First-principles data

At the SevenNet-0+D3(BJ) (machine-learned potential) level, monoclinic Sb6Se2Te7 (Cm, no. 8) shows a Hill shear modulus of 12.07 GPa, a polycrystalline Young's modulus (Hill) of 33.14 GPa and a Voigt-Reuss-Hill Poisson ratio ν_VRH of 0.373.

According to r²SCAN with HSE06 band edges, the point defect V_As in monoclinic MgZn2(AsO4)2 (P21/c, no. 14) has a spectral width of the emission at room temperature (h⁺ capture, initial q = -1) of 0.63 eV.

According to r²SCAN+DMFT at 600 K with a fixed double counting, L21 Co2TiSn (double counting: fixed, bands: r2scan, kelvin: 600) has a magnetic-ion share of the DMFT DOS at the gap edge where that share is smaller (0 if gapless or if a wide band sets the gap) of 0.00 %.

According to DFT (r2SCAN), monoclinic Ni3IrGe4 (Pm, no. 6) has an average Ni Bader charge of -0.11 e, an average Ir Bader charge of -0.78 e and an average Ge Bader charge of 0.28 e.

At the HSE06+D3(BJ) level, hexagonal ordered GaTe0.5S0.5 (P63mc, no. 186) shows a calculated minimum direct band gap of 1.466 eV.

According to r²SCAN+rVV10, rhombohedral Y8IrGe3Te4 (R-3m, no. 166) has a reflection dip wavelength λ_dip of 540 nm and a R_min at the reflectivity dip of 33 %.

At the r²SCAN, from the Fermi surface level, orthorhombic LuPtSi2 (Cmcm, no. 63) shows a directionally averaged Drude plasma energy of 4.73 eV.

At the DFT (r2SCAN) level, orthorhombic Pb2ReTcO6 (Imma, no. 74) (remark: the magnetic order is undecided) shows a net magnetic moment μ of 0.00 μB per atom.

At the r²SCAN with HSE06 band edges level, the point defect H_i in LiGaSi2O6 clinopyroxene (C2/c, no. 15) (remark: The perfect crystal gains by a distortion that a defect or a carrier set off in another calculation, so it is probably unstable at 0 K, and these numbers are for the undistorted form) shows a (+/-) transition level above the valence band of 4.83 eV and a (+/-) transition level below the conduction band of 1.68 eV.

According to DFT (r2SCAN), tetragonal Pd4AuZn3 (P4/mmm, no. 123) has a ratio of absorption cross-section to particle volume for a small sphere suspended in water at wavelengths of 400 to 700 nm of 20 μm²/μm³ and a ratio of absorption cross-section to particle volume for a small sphere suspended in water at wavelengths of 700 to 1350 nm of 5.3 μm²/μm³.

At the DFT (r2SCAN) level, RbReCl6 (R-3) (+1% biaxial strain in the (10-10) plane, other dimensions held) shows a lowest q = 0 optical phonon frequency ν_opt (minus sign if imaginary) of 40.65 1/cm.

According to r²SCAN+U, orthorhombic BaMn3(PO4)3 (Imma, no. 74) has a saturation magnetisation μ_0M_s of 0.67 T.

According to r²SCAN+rVV10 with HSE06 band edges, a WS2 (0001)/InAs (110) junction, lattice match 2 has a valence-band offset (WS2 minus InAs) of -0.295 eV and a conduction-band offset (WS2 minus InAs) of 0.918 eV.

At the r²SCAN+U level, Mn2ZrF8 (I-4) shows a ΔE_hull of 0.0 meV/atom and a density of 4.32 g/cm3.

At the DFT (r2SCAN) level, orthorhombic Mg2ZrO4 (Imma, no. 74) shows a lowest q = 0 optical phonon frequency ν_opt (minus sign if imaginary) of 96.17 1/cm, a relative permittivity εr (electronic contribution, averaged over directions) of 3.444 and a long-wavelength index of refraction (isotropic average) of 1.856.

According to DFT (r2SCAN), cubic HfZrFeRh (F-43m, no. 216) has a real permittivity ε′ at 633 nm of 4.0 and an imaginary part of the dielectric function at 633 nm of 19.

According to r²SCAN+rVV10, C5H5F3N2O3 (P21/c) has a mean atoms-in-molecules (AIM) basin volume for C of 6.3 Å3, a mean atoms-in-molecules (AIM) basin volume for H of 2.7 Å3, a mean atoms-in-molecules (AIM) basin volume for O of 17.8 Å3, a mean atoms-in-molecules (AIM) basin volume for N of 13.6 Å3 and a mean atoms-in-molecules (AIM) basin volume for F of 15.0 Å3.

At the DFT (LDA) level, the point defect P_As in tetragonal Ca2ZnNAs (P4/mmm, no. 123) (12.5% P-doped) shows a DOS near EF (about ±0.4 eV) of 0.117 states/eV per atom.

According to r²SCAN+rVV10, antimony-121 Mössbauer spectra of monoclinic TlSbBr6 (C2/c, no. 15) has an antimony isomer shift referenced to InSb of 2.55 mm/s, an e²qQ for Sb of 0.91 mm/s, an electric field gradient (EFG) Vzz at antimony nuclei of -2.08 ×10²¹ V/m² and a η of the EFG at Sb of 0.67.

At the HSE12s level, the (110) surface of MnAl (Pm-3m) (18.5 Å film) shows an E_vac − EF of 4.15 eV.

According to r²SCAN+rVV10, monoclinic ordered BaI0.5Cl1.5 (Cm, no. 8) has a lowest q = 0 optical phonon frequency ν_opt (minus sign if imaginary) of 25.61 1/cm.

According to r²SCAN+rVV10, orthorhombic Cs2HgInBi2 (Ibam, no. 72) has a net magnetic moment μ of 0.00 μB per atom.

At the DFT (r2SCAN) level, tetragonal BaSrMnCu2As2O2 (I4mm, no. 107) (remark: metallic, and in good metals electrons carry most of the heat) shows a B/G ratio of 1.58, a speed of sound (longitudinal) of 4.88 km/s, a shear-wave speed cs of 2.86 km/s, a mean sound speed of 3.17 km/s, a TD of 365 K and a minimum lattice thermal conductivity of 0.88 W/m-K.

At the AM05 level, HfV5 (P-3m1) (on the lattice of NbV5) shows a DOS near EF (about ±0.2 eV) of 1.560 states/eV per atom.